First-principles data

At the hybrid DFT (HSE06) level, RuIrNi4Si6 (#25) shows a D(E) averaged from about 0.4 eV below to about 0.4 eV above EF of 0.181 states/eV per atom.
At the DFT (r2SCAN) level, Li2SbAsS4 (#74) shows a mean atoms-in-molecules (AIM) basin volume for Li of 3.8 Å³, a mean atoms-in-molecules (AIM) basin volume for Sb of 19.0 Å³, a mean atoms-in-molecules (AIM) basin volume for As of 15.7 Å³ and a mean atoms-in-molecules (AIM) basin volume for S of 27.7 Å³.
According to DFT (r2SCAN), Li4HoSc3Se8 (#166) has a ΔHf of -1.86 eV/atom.
At the r2SCAN with HSE06 band edges level, a N-on-O substitution in LaV3O9 (#11) (site 4f at 0.39 0.59 0.56) (remark: further charges may be stable) shows a zero-phonon line for electron capture in charge state 0 of 2.39 eV, a reorganization energy for electron capture by the q = 0 defect of 0.80 eV, a mean energy of the phonons coupled to electron capture by a center of charge 0 of 69 meV, a lower bound on the electron–phonon coupling strength (Huang–Rhys S) for electron capture at defect charge 0 of 11.6, a classical electron capture barrier for charge state 0 of 0.78 eV and an emission maximum assuming radiative electron capture by a center of charge 0 of 1.59 eV.